First-principles data

Compound  Space group  System  Functional  Remark  Result
Ca3MgSi2O8  P21/c  (001)-oriented surface, terminated by O (out of CaO2), with CaO (out of CaO2), Si, SiO2, Ca, CaO3, O, Mg, Mg, O, CaO3, Ca, SiO2, Si, CaO2, CaO2 and Si beneath, from the bulk band edges  HSE06  -  surface ionization energy 7.0 eV
AlSiSe3  P-31m  (10-12)-oriented surface, terminated by half a layer of Se, with half a layer of Se, AlSi, half a layer of Se and 2 Se beneath, from the bulk band edges  r2SCAN+rVV10  -  surface ionization energy 6.1 eV
YTa2O5N  P21  (001)-oriented surface  r2SCAN  -  surface ionization energy 5.5 eV
KDy(CO3)2  C2/c  (001)-oriented surface, O-terminated, with O and O beneath, from the bulk band edges  HSE06  4f levels left out  surface ionization energy 7.8 eV
LaRhGeO  P4/nmm  (100)-oriented surface, 8.2 Å slab  HSE06  -  surface ionization energy 3.7 eV
Ba3SiS5  Pnma  (010)-oriented surface, Ba-terminated, with S beneath, from the bulk band edges  HSE06  -  surface ionization energy 3.8 eV
ScTaO4  I41/a  (110) surface  r2SCAN  -  surface ionization energy 7.9 eV
SrMn2As2  I4/mmm  (001)-oriented surface, terminated by half a layer of Sr, with As beneath, from the bulk band edges  r2SCAN  The ionisation energy lies outside the usual range, so it may be wrong  surface ionization energy 1.7 eV
cubic Mg3P2  -  (111)-oriented surface  r2SCAN+rVV10  -  surface ionization energy 4.5 eV
Er(OH)2Cl  P21/m  (100)-oriented surface, O-terminated, with H beneath, from the bulk band edges  HSE06  4f levels left out  surface ionization energy 8.0 eV
Cu2CdSiSe4  Pmn21  (120) surface, ending in CuSe over CdSe and Se, from the bulk band edges  HSE06  -  surface ionization energy 5.4 eV
SbB2O4F  P32  (11-20) surface, ending in F over half a plane of O, B, BO, Sb, OF, SbB (out of SbB2), O, O, O (out of OF) and 2 O, from the bulk band edges  r2SCAN  -  surface ionization energy 7.6 eV
Ag2MgF8  P21/c  (011)-oriented surface, F-terminated, with F (out of AgF), Ag (out of AgF), F and F beneath, from the bulk band edges  r2SCAN  -  surface ionization energy 9.9 eV
Ba3SiO5  I4/mcm  (101)-oriented surface, terminated by half a layer of O, with O and Ba beneath, from the bulk band edges  r2SCAN  -  surface ionization energy 4.4 eV
PbSn2S2Se  Cmc21  (110)-oriented surface, 11.3 Å slab  LDA  doubtful: the cell's symmetry or starting geometry may have kept it from a lower structure  surface ionization energy 4.9 eV
SrAl2S4  Cccm  (023) surface, ending in AlS over S, from the bulk band edges  HSE06  -  surface ionization energy 7.0 eV
Mg2Al2Se3Te2  P-3m1  ultrathin sheet, 2L  PBEsol+D3(BJ)  -  surface ionization energy 5.0 eV
Gd3AlO6  Cmc21  (110) surface, ending in O over Gd, O and Al, from the bulk band edges  HSE06  -  surface ionization energy 6.0 eV
NbVO4  C2/m  (010)-oriented surface, NbVO4-terminated, with NbVO4 beneath, from the bulk band edges  HSE06  -  surface ionization energy 6.0 eV
CuRhSnS4  Imma  (011)-oriented surface, Sn-terminated, with Cu beneath, from the bulk band edges  r2SCAN  -  surface ionization energy 4.4 eV
Tl2Ni2O7  Fd-3m  (211)-oriented surface, non-spin-polarized  r2SCAN  -  surface ionization energy 6.3 eV
Cs3Cr2Br9  P63/mmc  (10-10)-oriented surface, terminated by half a layer of Cs, with Br beneath, from the bulk band edges  HSE06  -  surface ionization energy 6.5 eV
Zn2AuInTe4  I-42m  (102) surface  r2SCAN+rVV10  -  surface ionization energy 5.3 eV
BaAgSeF  P4/nmm  (101)-oriented surface, Se-terminated, with AgF beneath, from the bulk band edges  r2SCAN  -  surface ionization energy 5.0 eV
CaHSBr  P63mc  (11-20)-oriented surface, 10.8 Å slab  TASK  -  surface ionization energy 6.5 eV
KCNS  -  (010)-cut slab, around 13 angstroms thick, outermost sulfur swapped out for tellurium  optB88-vdW  -  ionization potential 5.6 eV
oxide argyrodite Li6O(PO4)Br  -  (110)-oriented surface, terminated by 2 Li, with O beneath, from the bulk band edges  HSE06  -  surface ionization energy 6.9 eV
BaSn2O2(OH)2  P21/m  (001)-oriented surface, Sn-terminated, with Sn and H beneath, from the bulk band edges  r2SCAN+rVV10  -  surface ionization energy 5.4 eV
IrF4  Fdd2  (001)-oriented surface, terminated by 2 F, with IrF2 beneath, from the bulk band edges  r2SCAN  -  surface ionization energy 8.7 eV
NaCaSiTe3  C2/m  (001)-oriented surface  r2SCAN  -  surface ionization energy 4.0 eV
Ba3SnP3  P21/c  (010)-oriented surface, Sn-terminated, with P beneath, from the bulk band edges  HSE06  -  surface ionization energy 3.7 eV
La4As2O3S6  Iba2  (110) surface, ending in S over As, S and La, from the bulk band edges  r2SCAN  -  surface ionization energy 6.4 eV